monoclinic BiTeO₄ (C2, monoclinic), V_Te, growth environment most conducive to this defect, lattice site 4c (0.23, 0.63, 0.64) / r2SCAN with HSE06 band edges (remark: further charges may be stable) / formation energy with Fermi level at valence band top (charge +1) 4.43 eV / formation energy with Fermi level at valence band top (charge 0) 5.73 eV / formation energy with Fermi level at valence band top (charge -1) 6.98 eV / formation energy with Fermi level at valence band top (charge -2) 8.96 eV
hexagonal Zr₅Ga₃S (P6₃/mcm, hexagonal) / DFT (r2SCAN) / unscreened plasma energy of free electrons 2.35 eV / least unscreened plasma energy over polarisations 2.18 eV / lowest plasmon 17.03 eV / sunlight absorbed by an opaque piece 48 % / daylight through a 10 nm film 26 % / width of hyperbolic range 0.00 eV